First-principles data

Calculations on NbCo3 (Fmmm, no. 69) with PBEsol (remark: another spin order may be lower) yield a total magnetic moment of 1.96 μB/formula unit.

With r2SCAN, we obtain for TlNpMoO6 (P-31c, no. 163) a total magnetic moment of 2.00 μB/formula unit.

Calculations on CsDySe2 (R-3m) with r2SCAN (remark: 4f moments left out) yield a total magnetic moment of 0.00 μB/formula unit.

Calculations on Mo3Fe8Ir (P3m1, no. 156) with r2SCAN yield a total magnetic moment of 20.31 μB/formula unit.